- Ag2 Cl6 Sn1 (R-3): r2SCAN+D3(BJ) formation energy from the elements -0.96 eV atom⁻¹
- Y2AgS (Cmcm): r2SCAN formation energy from the elements -1.29 eV atom⁻¹